DFT results

Q: What does r2SCAN meta-GGA give for the Y-Au-Ga compound Y5AuGa4 in P4/mmm, #123?
A: The Y 4d contribution to N(EF) in states per eV per Y atom is 0.54, the Au 5d contribution to N(EF) in states per eV per Au atom is 0.14, the Ga 4s contribution to N(EF) in states per eV per Ga atom is 0.046 and the Ga 4p contribution to N(EF) in states per eV per Ga atom is 0.24.

Q: What does r2SCAN meta-GGA give for Ba3Au2Sn3 in Cmcm?
A: The Ba 5d contribution to N(EF) in states per eV per Ba atom is 0.63, the Au 5d contribution to N(EF) in states per eV per Au atom is 0.13, the Sn 5s contribution to N(EF) in states per eV per Sn atom is 0.018 and the Sn 5p contribution to N(EF) in states per eV per Sn atom is 1.06.

Q: What does r2SCAN meta-GGA give for the Ni-Ir-Zn compound NiIr2Zn in Cm, #8?
A: The Ni 3d contribution to N(EF) in states per eV per Ni atom is 0.70, the Ir 5d contribution to N(EF) in states per eV per Ir atom is 0.77 and the Zn 3d contribution to N(EF) in states per eV per Zn atom is 0.020.

Task: estimate the r2SCAN meta-GGA result for Ca2MnPd4Ge3 (calcium manganese palladium germanide) in P-4m2, #115.
Answer: Ca 3d contribution to N(EF) in states per eV per Ca atom 0.37, Mn 3d contribution to N(EF) in states per eV per Mn atom 0.30, Pd 4d contribution to N(EF) in states per eV per Pd atom 0.28, Ge 4s contribution to N(EF) in states per eV per Ge atom 0.045 and Ge 4p contribution to N(EF) in states per eV per Ge atom 0.62

Task: estimate the r2SCAN meta-GGA result for TmFe4B (thulium iron boride) in P6/mmm, #191.
Answer: Tm 5d contribution to N(EF) in states per eV per Tm atom 0.25, Fe 3d contribution to N(EF) in states per eV per Fe atom 0.35 and B 2p contribution to N(EF) in states per eV per B atom 0.19

Task: estimate the r2SCAN meta-GGA result for Sr2PtZn3Al4 in P-4m2.
Answer: Sr 4d contribution to N(EF) in states per eV per Sr atom 0.58, Pt 5d contribution to N(EF) in states per eV per Pt atom 0.32, Zn 3d contribution to N(EF) in states per eV per Zn atom 0.014 and Al 3p contribution to N(EF) in states per eV per Al atom 0.49

Task: estimate the r2SCAN meta-GGA result for the Mg-In compound Mg3In2 in R-3m, #166.
Answer: In 5s contribution to N(EF) in states per eV per In atom 0.10 and In 5p contribution to N(EF) in states per eV per In atom 0.45

Task: estimate the r²SCAN+rVV10 result for NiTeSe in P3m1.
Answer: Ni 3d contribution to N(EF) in states per eV per Ni atom 0.46, Te 5s contribution to N(EF) in states per eV per Te atom 0.020, Te 5p contribution to N(EF) in states per eV per Te atom 0.39 and Se 4p contribution to N(EF) in states per eV per Se atom 0.30

Q: What does r2SCAN meta-GGA give for the K-Ag-Pb compound KAgPb2 in Cmcm, #63?
A: The Ag 4d contribution to N(EF) in states per eV per Ag atom is 0.027, the Pb 6s contribution to N(EF) in states per eV per Pb atom is 0.031 and the Pb 6p contribution to N(EF) in states per eV per Pb atom is 0.37.

Q: What does r2SCAN meta-GGA give for the Pd-Au-Sn compound Pd3AuSn in C2/c, #15?
A: The Pd 4d contribution to N(EF) in states per eV per Pd atom is 0.29, the Au 5d contribution to N(EF) in states per eV per Au atom is 0.13, the Sn 5s contribution to N(EF) in states per eV per Sn atom is 0.11 and the Sn 5p contribution to N(EF) in states per eV per Sn atom is 0.43.

Q: What does r2SCAN meta-GGA give for the Ag-Zn compound Ag7Zn3 in C2/m, #12?
A: The Ag 4d contribution to N(EF) in states per eV per Ag atom is 0.041 and the Zn 3d contribution to N(EF) in states per eV per Zn atom is 0.004.

Q: What does r2SCAN meta-GGA give for the Ca-Y-Ni compound CaYNi2 in Amm2, #38?
A: The Ca 3d contribution to N(EF) in states per eV per Ca atom is 0.24, the Y 4d contribution to N(EF) in states per eV per Y atom is 0.58 and the Ni 3d contribution to N(EF) in states per eV per Ni atom is 0.47.

Q: What does r2SCAN meta-GGA give for Cu2InSeS2 in Cc, #9?
A: The Cu 3d contribution to N(EF) in states per eV per Cu atom is 0.63, the In 5s contribution to N(EF) in states per eV per In atom is 0.011, the In 5p contribution to N(EF) in states per eV per In atom is 0.044, the Se 4p contribution to N(EF) in states per eV per Se atom is 0.35 and the S 3p contribution to N(EF) in states per eV per S atom is 0.57.

Q: What does r2SCAN meta-GGA give for the Mg-Ir-Pd compound Mg4IrPd3 in P4/mmm, #123?
A: The Ir 5d contribution to N(EF) in states per eV per Ir atom is 0.26 and the Pd 4d contribution to N(EF) in states per eV per Pd atom is 0.14.

Q: What does r2SCAN meta-GGA give for the Mg-Cu compound MgCu5 in R32, #155?
A: The Cu 3d contribution to N(EF) in states per eV per Cu atom is 0.084.

Q: What does r2SCAN meta-GGA give for the Y-Sc-Ni compound YSc2Ni in Pnma, #62?
A: The Y 4d contribution to N(EF) in states per eV per Y atom is 0.67, the Sc 3d contribution to N(EF) in states per eV per Sc atom is 0.67 and the Ni 3d contribution to N(EF) in states per eV per Ni atom is 0.18.

Task: estimate the r2SCAN meta-GGA result for Sc4InGeC2 in P-6m2, #187.
Answer: Sc 3d contribution to N(EF) in states per eV per Sc atom 0.24, In 5s contribution to N(EF) in states per eV per In atom 0.071, In 5p contribution to N(EF) in states per eV per In atom 0.55, Ge 4s contribution to N(EF) in states per eV per Ge atom 0.021, Ge 4p contribution to N(EF) in states per eV per Ge atom 0.32 and C 2p contribution to N(EF) in states per eV per C atom 0.017

Q: What does r2SCAN meta-GGA give for La2CF in R3m, #160?
A: The La 5d contribution to N(EF) in states per eV per La atom is 0.78, the La 4f contribution to N(EF) in states per eV per La atom is 0.078, the C 2p contribution to N(EF) in states per eV per C atom is 0.045 and the F 2p contribution to N(EF) in states per eV per F atom is 0.022.

Q: What does r2SCAN meta-GGA give for the Ba-Rh-Pt-Ga compound Ba2RhPt3Ga4 in P-4m2, #115?
A: The Ba 5d contribution to N(EF) in states per eV per Ba atom is 0.38, the Rh 4d contribution to N(EF) in states per eV per Rh atom is 0.26, the Pt 5d contribution to N(EF) in states per eV per Pt atom is 0.21, the Ga 4s contribution to N(EF) in states per eV per Ga atom is 0.078 and the Ga 4p contribution to N(EF) in states per eV per Ga atom is 0.38.

Q: What does r2SCAN meta-GGA give for Mg12Ga6Sn in R-3?
A: The Ga 4s contribution to N(EF) in states per eV per Ga atom is 0.10, the Ga 4p contribution to N(EF) in states per eV per Ga atom is 0.46, the Sn 5s contribution to N(EF) in states per eV per Sn atom is 0.063 and the Sn 5p contribution to N(EF) in states per eV per Sn atom is 0.34.

Task: estimate the r2SCAN meta-GGA result for Ca2MgZn9 in R-3m.
Answer: Ca 3d contribution to N(EF) in states per eV per Ca atom 0.57 and Zn 3d contribution to N(EF) in states per eV per Zn atom 0.008

Task: estimate the r2SCAN meta-GGA result for the Hf-Ru-Pt compound Hf2RuPt5 in Pbam, #55.
Answer: Hf 5d contribution to N(EF) in states per eV per Hf atom 0.15, Ru 4d contribution to N(EF) in states per eV per Ru atom 1.31 and Pt 5d contribution to N(EF) in states per eV per Pt atom 0.51

Task: estimate the r2SCAN meta-GGA result for La3Sc2S7 (lanthanum scandium sulfide) in C2/m, #12.
Answer: La 5d contribution to N(EF) in states per eV per La atom 0.22, La 4f contribution to N(EF) in states per eV per La atom 0.043, Sc 3d contribution to N(EF) in states per eV per Sc atom 0.33 and S 3p contribution to N(EF) in states per eV per S atom 0.016

Q: What does r2SCAN meta-GGA give for Fe2AlSi in Pm-3m?
A: The Fe 3d contribution to N(EF) in states per eV per Fe atom is 1.13, the Al 3p contribution to N(EF) in states per eV per Al atom is 0.094 and the Si 3p contribution to N(EF) in states per eV per Si atom is 0.084.

Q: What does r2SCAN meta-GGA give for Pd2Si3 in P63/mmc?
A: The Pd 4d contribution to N(EF) in states per eV per Pd atom is 0.15 and the Si 3p contribution to N(EF) in states per eV per Si atom is 0.23.

Task: estimate the r2SCAN meta-GGA result for the Sc-Cr-Ru compound Sc2CrRu3 in P6_3/mmc, #194.
Answer: Sc 3d contribution to N(EF) in states per eV per Sc atom 0.40, Cr 3d contribution to N(EF) in states per eV per Cr atom 0.52 and Ru 4d contribution to N(EF) in states per eV per Ru atom 1.11

Task: estimate the r2SCAN meta-GGA result for the Sc-Pt compound Sc5Pt in C2/m, #12.
Answer: Sc 3d contribution to N(EF) in states per eV per Sc atom 0.75 and Pt 5d contribution to N(EF) in states per eV per Pt atom 0.15

Task: estimate the r2SCAN meta-GGA result for Nb3Ge (niobium germanide) in I-4, #82.
Answer: Nb 4d contribution to N(EF) in states per eV per Nb atom 0.74, Ge 4s contribution to N(EF) in states per eV per Ge atom 0.018 and Ge 4p contribution to N(EF) in states per eV per Ge atom 0.10

Task: estimate the r2SCAN meta-GGA result for the La-Y-In compound LaY2In9 in P4/mmm, #123.
Answer: La 5d contribution to N(EF) in states per eV per La atom 0.54, La 4f contribution to N(EF) in states per eV per La atom 0.16, Y 4d contribution to N(EF) in states per eV per Y atom 0.56, In 5s contribution to N(EF) in states per eV per In atom 0.11 and In 5p contribution to N(EF) in states per eV per In atom 0.28

Task: estimate the r2SCAN meta-GGA result for La3AgAl3Si2 (lanthanum silver aluminum silicide) in P-62m, #189.
Answer: La 5d contribution to N(EF) in states per eV per La atom 0.63, La 4f contribution to N(EF) in states per eV per La atom 0.078, Ag 4d contribution to N(EF) in states per eV per Ag atom 0.13, Al 3p contribution to N(EF) in states per eV per Al atom 0.30 and Si 3p contribution to N(EF) in states per eV per Si atom 0.30

Q: What does r2SCAN meta-GGA give for La2CrN3 (lanthanum chromium nitride) in Immm, #71?
A: The La 5d contribution to N(EF) in states per eV per La atom is 0.11, the La 4f contribution to N(EF) in states per eV per La atom is 0.028, the Cr 3d contribution to N(EF) in states per eV per Cr atom is 0.45 and the N 2p contribution to N(EF) in states per eV per N atom is 0.16.

Q: What does r2SCAN meta-GGA give for the Mg-Ni-Pd-Zn compound MgNiPdZn in I-4m2, #119?
A: The Ni 3d contribution to N(EF) in states per eV per Ni atom is 0.28, the Pd 4d contribution to N(EF) in states per eV per Pd atom is 0.087 and the Zn 3d contribution to N(EF) in states per eV per Zn atom is 0.007.